Y-Al-Bi compound Y5Al2Bi2 (Cmce), partner: Mg(0001), face: (0 0 1) by r2SCAN → r²SCAN adhesion energy per unit area on magnesium (0001) 1.10 J/m², wetting ratio W_ad/2γ with Mg(0001) (r²SCAN) 0.898, γ_int with Mg(0001) (r2SCAN) 0.54 J/m²